DFT results

When La2Tc2O7 (Fd-3m) is calculated with DFT-r2SCAN, the magnetic moment is 0.00 μB/formula unit.
We ran DFT-r2SCAN on NiAgB2F8 (P-3m1) (remark: another spin order may be lower) and found that its magnetic moment is 1.26 μB/formula unit.
When W2O3 (R-3c) is calculated with DFT-r2SCAN, the magnetic moment is 0.00 μB/formula unit.
When TiNbCrN3 (P3m1) is calculated with DFT-HSE06 (remark: another spin order may be lower), the magnetic moment is 2.55 μB/formula unit.